DFT results

Compound  Space group  Case  Method  Remark  Result
Y6BiAs4  Cmcm  -  r2SCAN+rVV10  -  Fermi-level DOS including spin-orbit effects 0.34 per eV per atom
NiK₄As₂  R-3m  -  r2SCAN+rVV10 shifted to the HSE06 gap  -  no(589 nm) 1.83; n (E ∥ c, λ = 589 nm) 3.90
Hf₃MgP₄  Pm-3m  -  HSE06 hybrid DFT  -  min. optical phonon freq. at Γ (imag. as negative) 75.33 cm-1
Sr3Pd3Zn8  Immm  -  r2SCAN meta-GGA  -  single-crystal elastic constant C44 22.5 GPa; single-crystal elastic constant C55 37.6 GPa; single-crystal elastic constant C66 33.1 GPa
H3SBr  R3m  +3% uniaxial strain along [1-100]  HSE06+BSE  -  binding energy of the lowest Q = 0 exciton 0.767 eV; lowest bright exciton energy 4.894 eV; n_BSE(589 nm) 2.200
V₇PdGe₄  P-3m1  constrained to the PdNi₇Ge₄ lattice  HISS  -  theoretical band gap 0.00 eV
Th7Ir3  P63mc  -  r2SCAN meta-GGA  -  mean Bader charge on thorium atoms 0.97 e; mean Bader charge on iridium atoms -2.27 e
Fe₂MnY₂  Pmmn  -  r2SCAN meta-GGA  -  ⟨V_Bader⟩(Y) 17.2 Å^3; ⟨V_Bader⟩(Mn) 20.8 Å^3; ⟨V_Bader⟩(Fe) 22.1 Å^3
Y3Mg3Pt2Cu  P-62m  -  PBEsol with spin–orbit coupling  -  ħω_p 3.4 eV; rms Fermi velocity 0.34 ×10⁶ m/s; electronic density of states N(EF) for both spin directions 0.76 per eV per atom; total e–ph coupling constant 0.42; transport EPC parameter 0.43; median phonon energy weighted by α_tr²F(ω)/ω 13 meV
rhombohedral Sb₂Te₃ (0001)/zircon-type TbAsO₄ (100) interface  -  -  r2SCAN+rVV10  -  ideal work of separation 0.325 J m-2; shortest distance across the interface 3.11 angstrom; potential step due to the interface dipole -0.0894 eV
C₂H₁₄CuF₈N₂O₄V₂  P-1  -  r2SCAN+U+rVV10  -  single-crystal elastic constant C44 12.2 GPa; single-crystal elastic constant C55 11.5 GPa; single-crystal elastic constant C66 27.5 GPa; single-crystal elastic constant C14 -1.5 GPa; single-crystal elastic constant C15 -0.6 GPa; single-crystal elastic constant C16 -5.0 GPa
IrMg₃Sc₃Ge₂  P-62m  -  r2SCAN meta-GGA  -  Vzz at the Sc nucleus 0.98 ×10²¹ V/m²; η of the EFG at Sc 0.74; unsigned quadrupole coupling constant (QCC) of Sc 5.23 MHz; highest pure quadrupole resonance frequency of scandium 1.06 MHz; Vzz at the Mg nucleus 1.03 ×10²¹ V/m²; η of the EFG at Mg 0.47
C₆H₈N₂NiO₄S  Cmcm  -  r2SCAN+rVV10  -  energy separation to the next valence band of the same spin 0.00 eV
TeSe  P1  -  r2SCAN and r2SCAN+rVV10  signs depend on the cell's orientation  electro-optic tensor element r11 -17.4 pm/V; electro-optic tensor element r62 8.28 pm/V; electro-optic tensor element r21 6.57 pm/V; electro-optic tensor element r22 4.63 pm/V; electro-optic tensor element r63 -3.69 pm/V; electro-optic tensor element r23 -2.36 pm/V
Y(SeH)Se  Pmn21  -  r2SCAN+rVV10  -  electron effective mass m* 0.95 m_e
Pb₀.₂₃₃La₀.₇₆₇Te  Fm-3m  substitutionally disordered alloy  r2SCAN+rVV10  The cell didn't keep the structure that is given, since its atoms moved up to 1.5 Å from their sites, so its values are those of a distorted form  average volume per atom 34.9 Å3/atom